Simulation summary

| formula | space group | theory | result |
|---|---|---|---|
| GeSi3 | R-3m, #166 | DFT (r2SCAN) | cell volume (hexagonal axes) 497.8 Å³; number of atoms in the cell 24 |
| Pb2Fe2OS2F2 | I4/mmm, #139 | HISS | cell volume 300.6 Å³; number of atoms in the cell 18; volume per atom 16.70 Å³ |
| Sr3Pt2Sb2Cl2 | R-3m, #166 | r2SCAN+rVV10 | cell volume (hexagonal axes, 27 atoms) 739.3 Å³ |
| BaGa2Al2O7 | R32, #155 | N12 | cell volume (hexagonal axes, Z = 3) 643.0 Å³; volume per atom 17.86 Å³ |
| VWCO | R3m, #160 | DFT-PBE | cell volume (hexagonal axes, 12 atoms) 127.7 Å³ |
| Na2NiV3O10 | Pm | PBE+U | cell volume (Z = 1) 219.8 Å³ |
| NiPtAl4 | I41/amd | DFT (r2SCAN) | cell volume 385.2 Å³; number of formula units Z 4; volume per atom 16.05 Å³ |
| BeZnGe2As4 | I-4, #82 | r2SCAN+rVV10 | cell volume 334.4 Å³; number of atoms in the cell 16 |
| FePtNi | P1, #1 | EAM (force field) | cell volume 71.89 Å³; number of atoms in the cell 6 |
| CoMn | Pm-3m, #221 | PET-OMat-S (machine-learned potential) | cell volume 23.16 Å³; number of atoms in the cell 2 |
| WTi4C5 | R-3m, #166 | SevenNet-0 (machine-learned potential) | cell volume (hexagonal axes) 307.3 Å³; number of formula units Z 3 |
| C15H9F5N2O3 | P-1, #2 | r2SCAN+rVV10 | cell volume 682.7 Å³; number of atoms in the cell 68 |
| YScSe2 | P4/mmm, #123 | DFT-PBEsol | cell volume 86.11 Å³; number of formula units Z 1 |
| Ca2MoO5 | C2, #5 | DFT (r2SCAN) | cell volume (16 atoms) 240.5 Å³; volume per atom 15.03 Å³ |
| Ta | Im-3m | AM05 | cell volume (2 atoms) 35.23 Å³ |
| Zn2SeTe | Pmn21, #31 | PBE+D3(BJ) | cell volume 205.3 Å³; number of formula units Z 2 |
| AuGaSe2 | I-42m, #121 | r2SCAN+rVV10 | cell volume 413.3 Å³; number of atoms in the cell 16 |
| Ca2AgTeO6 | P1, #1 | DFT (r2SCAN) | cell volume 132.6 Å³; number of atoms in the cell 10 |
| CTe2 (carbon ditelluride) | Cmce, #64 | HSE06+D3(BJ) | cell volume (Z = 4) 364.3 Å³ |
| NaCl-type lutetium monosulfide | - | MACE-MPA-0 (machine-learned potential) | cell volume (8 atoms) 157.7 Å³; volume per atom 19.72 Å³ |
| InGa2AlP4 | Pm, #6 | GFN1-xTB (tight binding) | cell volume (8 atoms) 183.2 Å³; volume per atom 22.90 Å³ |
| Ta2NbW3 | Pm | DFT (LDA) | cell volume (Z = 1) 97.16 Å³; volume per atom 16.19 Å³ |
| CsNaHf2Ta32Bi4 | P4mm, #99 | r2SCAN+rVV10 | cell volume 811.2 Å³; number of formula units Z 1 |
| BeZnSi2As4 | C2 | DFT-PBEsol | cell volume 964.5 Å³; number of formula units Z 6 |
| Ga2Al2AsSb3 | R3m | hybrid DFT (HSE06) | cell volume (hexagonal axes) 663.5 Å³; number of formula units Z 3 |
| Bi2VSbO8 | I-4, #82 | DFT (r2SCAN) | cell volume (24 atoms) 317.2 Å³ |
| FeO(SO4) | C2/c | r2SCAN+U | cell volume (Z = 4) 326.5 Å³; volume per atom 11.66 Å³ |
| CaYAgSn | F-43m, #216 | DFT (r2SCAN) | cell volume 410.9 Å³; number of formula units Z 4 |
| CdSnSTe | R3m, #160 | TPSS | cell volume (hexagonal axes, Z = 3) 376.7 Å³ |
| Hf2TaC2N | P-3m1, #164 | PET-OMAD-S (machine-learned potential) | cell volume (6 atoms) 68.97 Å³; volume per atom 11.49 Å³ |
| CaPt | Pnma, #62 | DFT (r2SCAN) | cell volume 182.4 Å³; number of atoms in the cell 8 |
| WMo2S2Te4 | P3m1, #156 | r2SCAN+D3(BJ) | cell volume 209.7 Å³; number of formula units Z 1 |